Calculated properties

Q: What does DFT (PBEsol) give for MgRhZn intermetallic (No. 74)?
A: The formation energy per atom is -0.40 eV atom⁻¹.

Q: What does DFT (r2SCAN) give for YFe5P3 (Pnma)?
A: The formation energy per atom is -0.62 eV atom⁻¹.